With MN12-L, we obtain for rhombohedral CaPdSb₂O₆ (R3) a mean electron effective mass of 0.92 m_e.
With r²SCAN, we obtain for monoclinic SrGeO₃ (P2₁/c) a mean electron effective mass of 0.43 m_e.
Calculations on cubic LiCaIrH₆ (F4̄3m) with r²SCAN yield a mean electron effective mass of 0.52 m_e.
With SCAN, we obtain for orthorhombic Al₄B₃P₇ (Imm2) a mean electron effective mass of 0.36 m_e.